First-principles data

The Al(Si)-Va(O) complex in zircon-type hafnium silicate was studied in r2SCAN meta-GGA, where its binding energy of the complex for Al(Si)× + Va(O)•• → (Al(Si)–Va(O))•• (isolated defects minus complex) equals 0.74 eV, its binding energy of the complex for Al(Si)′ + Va(O)•• → (Al(Si)–Va(O))• (isolated defects minus complex) equals 1.20 eV, its binding energy of the complex for Al(Si)′ + Va(O)• → (Al(Si)–Va(O))× (isolated defects minus complex) equals 0.83 eV, its binding energy of the complex for Al(Si)′ + Va(O)× → (Al(Si)–Va(O))′ (isolated defects minus complex) equals -0.27 eV, its binding energy of the complex for Al(Si)′ + Va(O)′ → (Al(Si)–Va(O))′′ (isolated defects minus complex) equals -0.73 eV and its binding energy of the complex for Al(Si)′ + Va(O)′′ → (Al(Si)–Va(O))′′′ (isolated defects minus complex) equals -1.36 eV.
Within PBE0, the Si(Zr)-F(i) complex in monoclinic zirconia (remark: Si_Zr–F_i can rearrange into a lower defect; the host may rearrange around Si_Zr–F_i(+2); F_i(+1) can rearrange into a lower defect; F_i can rearrange into a lower defect) is found to have a binding energy of the complex for Si(Zr)• + F(i)• → (Si(Zr)–F(i))•• (isolated defects minus complex) of 0.39 eV.
The Hf(Al)-Y(Al) complex in w-aluminum nitride was studied in HSE06 hybrid DFT, where its binding energy of the complex for Hf(Al)• + Y(Al)× → (Hf(Al)–Y(Al))• (isolated defects minus complex) equals 0.00 eV, its binding energy of the complex for Hf(Al)× + Y(Al)× → (Hf(Al)–Y(Al))× (isolated defects minus complex) equals 0.41 eV and its binding energy of the complex for Hf(Al)′ + Y(Al)× → (Hf(Al)–Y(Al))′ (isolated defects minus complex) equals 0.69 eV.
Within r2SCAN meta-GGA, the C(N)-C(N) complex in disilicon dinitride oxide (space group Cmc21) is found to have a binding energy of the complex for C(N)• + C(N)• → (C(N)–C(N))•• (isolated defects minus complex) of 0.34 eV, a binding energy of the complex for C(N)× + C(N)× → (C(N)–C(N))× (isolated defects minus complex) of -0.02 eV, a binding energy of the complex for C(N)′ + C(N)× → (C(N)–C(N))′ (isolated defects minus complex) of 0.22 eV and a binding energy of the complex for C(N)′ + C(N)′ → (C(N)–C(N))′′ (isolated defects minus complex) of -0.82 eV.